{"compound": "Bi2Ca2O5", "space_group": "P-1", "method": "r²SCAN", "C11 [GPa]": 107, "C12 [GPa]": 24.7, "C13 [GPa]": 28.5, "C22 [GPa]": 69.4, "C23 [GPa]": 35.9, "C33 [GPa]": 99.6}
{"compound": "Ag2CdS3SiTe", "space_group": "Cm", "method": "r²SCAN", "C46 [GPa]": -0.7}
{"compound": "Cu3S3SeV", "space_group": "R3m", "method": "r²SCAN", "C11 [GPa]": 77.8, "C12 [GPa]": 25.1, "C13 [GPa]": 31.6, "C33 [GPa]": 75.3, "C44 [GPa]": 33.0, "C14 [GPa]": 7.2}
{"compound": "GaLaN", "space_group": "Cmcm", "method": "r²SCAN", "C44 [GPa]": 93.5, "C55 [GPa]": 49.9}
{"compound": "C6H6BrN5", "space_group": "P21", "method": "r²SCAN+rVV10", "C11 [GPa]": 20.6, "C12 [GPa]": 15.7, "C13 [GPa]": 17.7, "C22 [GPa]": 30.9, "C23 [GPa]": 10.5, "C33 [GPa]": 22.5}
{"compound": "LaO5SiTi", "space_group": "C2/c", "method": "r²SCAN+U", "C11 [GPa]": 233, "C12 [GPa]": 92.6, "C13 [GPa]": 61.7, "C22 [GPa]": 330, "C23 [GPa]": 109, "C33 [GPa]": 227}
{"compound": "Mg2P4SiSn", "space_group": "I-4", "method": "r²SCAN", "C11 [GPa]": 106, "C12 [GPa]": 51.2, "C13 [GPa]": 58.0, "C33 [GPa]": 88.3, "C44 [GPa]": 47.5, "C66 [GPa]": 40.5}
{"compound": "AsO6PtSr", "space_group": "P312", "method": "r²SCAN", "C11 [GPa]": 233, "C12 [GPa]": 139, "C13 [GPa]": 63.6, "C33 [GPa]": 129, "C44 [GPa]": 40.9, "C15 [GPa]": 24.8}
{"compound": "C12H8CoN2O6", "space_group": "C2/c", "method": "r²SCAN+rVV10", "C11 [GPa]": 30.6, "C12 [GPa]": 20.6, "C13 [GPa]": 18.5, "C22 [GPa]": 90.5, "C23 [GPa]": 17.1, "C33 [GPa]": 27.6}
{"compound": "InPt6Zr", "space_group": "P4/mmm", "method": "r²SCAN", "C11 [GPa]": 307, "C12 [GPa]": 184, "C13 [GPa]": 189, "C33 [GPa]": 300, "C44 [GPa]": 101, "C66 [GPa]": 106}
{"compound": "C9H16O4", "space_group": "P-1", "method": "r²SCAN+rVV10", "C44 [GPa]": 6.3, "C55 [GPa]": 14.9, "C66 [GPa]": 7.0, "C14 [GPa]": 2.6, "C15 [GPa]": -6.4, "C16 [GPa]": -0.6}
{"compound": "Ga4Pd4Pt5", "space_group": "I4/m", "method": "r²SCAN", "C16 [GPa]": -4.8}
{"compound": "Cu2IrMg3", "space_group": "P-3m1", "method": "r²SCAN", "C11 [GPa]": 186, "C12 [GPa]": 68.9, "C13 [GPa]": 45.2, "C33 [GPa]": 201, "C44 [GPa]": 39.6, "C14 [GPa]": -28.9}
{"compound": "Ni3S2Se2V", "space_group": "Cmm2", "method": "r²SCAN", "C44 [GPa]": 15.6, "C55 [GPa]": 19.4, "C66 [GPa]": 36.6}
{"compound": "Al3MnSi2Y3", "space_group": "P-62m", "method": "r²SCAN", "C11 [GPa]": 162, "C12 [GPa]": 37.3, "C13 [GPa]": 61.0, "C33 [GPa]": 174, "C44 [GPa]": 95.2}
{"compound": "double perovskite O6OsScSr2", "method": "r²SCAN", "C44 [GPa]": 79.2, "C55 [GPa]": 81.5, "C66 [GPa]": 81.4, "C15 [GPa]": -3.7, "C25 [GPa]": -1.8, "C35 [GPa]": 4.8}
{"compound": "In2Mg6N", "space_group": "Fm-3m", "method": "r²SCAN", "C11 [GPa]": 68.9, "C12 [GPa]": 48.5, "C44 [GPa]": 40.4}
{"compound": "Ag3Ca6Sn5", "space_group": "Cm", "method": "r²SCAN", "C11 [GPa]": 81.3, "C12 [GPa]": 28.8, "C13 [GPa]": 29.5, "C22 [GPa]": 81.2, "C23 [GPa]": 29.1, "C33 [GPa]": 80.5}
{"compound": "Hf2MoZr", "space_group": "P4/mmm", "method": "r²SCAN", "C11 [GPa]": 195, "C12 [GPa]": 83.6, "C13 [GPa]": 90.0, "C33 [GPa]": 141, "C44 [GPa]": 24.4, "C66 [GPa]": 42.4}
{"compound": "Ca2MoO6Sc", "space_group": "C2/m", "method": "r²SCAN+U", "C46 [GPa]": -9.0}
{"compound": "C2La2S", "space_group": "C2/c", "method": "r²SCAN", "C11 [GPa]": 123, "C12 [GPa]": 69.9, "C13 [GPa]": 53.7, "C22 [GPa]": 129, "C23 [GPa]": 34.7, "C33 [GPa]": 160}
{"compound": "Au3MgY2", "space_group": "P-3m1", "method": "r²SCAN", "C11 [GPa]": 121, "C12 [GPa]": 81.8, "C13 [GPa]": 66.7, "C33 [GPa]": 126, "C44 [GPa]": 19.2, "C14 [GPa]": -7.3}
{"compound": "In3ScTe6Y2", "space_group": "C2/m", "method": "r²SCAN+rVV10", "C46 [GPa]": 13.2}
{"compound": "Co3NiO8Tl", "space_group": "C2/m", "method": "r²SCAN+U", "C44 [GPa]": 23.3, "C55 [GPa]": 32.8, "C66 [GPa]": 93.0, "C15 [GPa]": 12.5, "C25 [GPa]": -2.7, "C35 [GPa]": 18.8}